compound; space group; method; result
Ta3N2; C2/m, no. 12; DFT (r2SCAN); "cell volume (20 atoms) 244.4 Å³; volume per atom 12.22 Å³"
Eu2Ag6AlGa3; P-6m2, no. 187; PET-OMat-S (machine-learned potential); "cell volume 250.6 Å³; number of formula units Z 1"